Calculated properties

LaRh4Cu in P-6m2, hexagonal by r2SCAN meta-GGA → ΔE_hull 0.0 meV atom⁻¹, energy of cohesion 5.31 eV atom⁻¹, N(EF) 0.85 per eV per atom, γ_band 12.00 mJ/(mol K²), density 10.05 g/cm3
DyAu3Al7 in R-3c, rhombohedral by r2SCAN meta-GGA (remark: 4f levels left out) → ΔE_hull 0.0 meV atom⁻¹, N(EF) 0.18 per eV per atom, γ_band 4.6 mJ/(mol K²), density 7.99 g/cm3, E_form (SOC) -0.567 eV atom⁻¹